First-principles data

hexagonal ZrIrSn (space group P6̄2c) / PET-OMat (a learned potential that was trained on PBE), at its own relaxed structure and not DFT's / heat of formation: -0.8 eV per atom
tetragonal MgLu₂SiO₆ (space group I4/m) / r2SCAN / heat of formation: -3.4 eV per atom
tetragonal Sc₄CSb₂ (space group I4/mmm) / PBEsol / heat of formation: -0.9 eV per atom
tetragonal MgWRh₂ (space group P4/mmm) / LDA (remark: doubtful: it includes the strain energy of another functional's geometry) / heat of formation: -0.3 eV per atom